DFT results

Task: estimate the DFT-r2SCAN result for Ca3Al4Si2 [P-62m].
Answer: Re(ε) at 633 nm 2.3 and imaginary part of the dielectric function at 633 nm 27

Task: estimate the DFT-r2SCAN result for YMgPdPt [F-43m].
Answer: Re(ε) at 633 nm -11 and imaginary part of the dielectric function at 633 nm 9.3

Q: What does r2SCAN+rVV10 give for ZnSiP [Cm, no. 8]?
A: The Re(ε) at 633 nm is 15 and the imaginary part of the dielectric function at 633 nm is 1.9.

Q: What does DFT-r2SCAN give for Y$_2$CTe [R-3m, no. 166]?
A: The Re(ε) at 633 nm is 9.8 and the imaginary part of the dielectric function at 633 nm is 9.3.

Task: estimate the DFT-r2SCAN result for Rh3Zn2Si2 [R-3m].
Answer: Re(ε) at 633 nm 1.5 and imaginary part of the dielectric function at 633 nm 17

Q: What does DFT-r2SCAN give for ScHfFe$_2$ [P4/mmm, no. 123]?
A: The Re(ε) at 633 nm is -2.0 and the imaginary part of the dielectric function at 633 nm is 23.

Task: estimate the r2SCAN+rVV10 result for La$_5$BiTe$_4$ [I4/mmm, no. 139].
Answer: Re(ε) at 633 nm 2.9 and imaginary part of the dielectric function at 633 nm 5.1

Task: estimate the DFT-r2SCAN result for Na2Au3TlAs2 [R-3m].
Answer: Re(ε) at 633 nm 5.4 and imaginary part of the dielectric function at 633 nm 18

Task: estimate the DFT-r2SCAN result for CuAu$_4$Zn$_3$ [I4/mmm, no. 139].
Answer: Re(ε) at 633 nm -14 and imaginary part of the dielectric function at 633 nm 4.2

Q: What does DFT-r2SCAN give for LaNi$_2$Au$_3$ [P6/mmm, no. 191]?
A: The Re(ε) at 633 nm is -9.4 and the imaginary part of the dielectric function at 633 nm is 18.

Task: estimate the DFT-r2SCAN result for Y$_4$Se$_3$S [Pm-3m, no. 221].
Answer: Re(ε) at 633 nm -6.0 and imaginary part of the dielectric function at 633 nm 1.9

Q: What does DFT-r2SCAN give for CaYPdPt [Amm2, no. 38]?
A: The Re(ε) at 633 nm is -1.3 and the imaginary part of the dielectric function at 633 nm is 14.

Task: estimate the DFT-r2SCAN result for V$_2$WRu$_3$ [P4/mmm, no. 123].
Answer: Re(ε) at 633 nm 8.9 and imaginary part of the dielectric function at 633 nm 43

Task: estimate the DFT-r2SCAN result for ScZrNiRu [F-43m, no. 216].
Answer: Re(ε) at 633 nm 2.1 and imaginary part of the dielectric function at 633 nm 15

Q: What does DFT-r2SCAN give for TiNbAl$_2$ [I-4m2, no. 119]?
A: The Re(ε) at 633 nm is 4.3 and the imaginary part of the dielectric function at 633 nm is 19.

Q: What does DFT-r2SCAN give for Ba4Ag2N [I4/mmm]?
A: The Re(ε) at 633 nm is 2.2 and the imaginary part of the dielectric function at 633 nm is 7.3.

Task: estimate the DFT-r2SCAN result for NdNi2Al3 [P6/mmm].
Answer: Re(ε) at 633 nm 3.9 and imaginary part of the dielectric function at 633 nm 15

Task: estimate the DFT-r2SCAN result for SrFe$_2$Ga$_9$ [P6/mmm, no. 191].
Answer: Re(ε) at 633 nm 19 and imaginary part of the dielectric function at 633 nm 37

Task: estimate the DFT-r2SCAN result for BaPtZn [Pnma, no. 62].
Answer: Re(ε) at 633 nm -6.0 and imaginary part of the dielectric function at 633 nm 15

Q: What does DFT-r2SCAN give for Pd$_2$Au$_3$Ga$_2$ [C2/m, no. 12]?
A: The Re(ε) at 633 nm is -7.4 and the imaginary part of the dielectric function at 633 nm is 10.

Task: estimate the DFT-r2SCAN result for Mn$_3$PdN antiperovskite.
Answer: Re(ε) at 633 nm 3.9 and imaginary part of the dielectric function at 633 nm 16

Q: What does DFT-r2SCAN give for Fe3NiB2 [Fmm2]?
A: The Re(ε) at 633 nm is 1.5 and the imaginary part of the dielectric function at 633 nm is 21.

Q: What does DFT-r2SCAN give for MgPdPt6 [P4/mmm]?
A: The Re(ε) at 633 nm is -19 and the imaginary part of the dielectric function at 633 nm is 22.

Task: estimate the DFT-r2SCAN result for Y$_2$Cu$_2$P$_3$ [C2/m, no. 12].
Answer: Re(ε) at 633 nm 12 and imaginary part of the dielectric function at 633 nm 17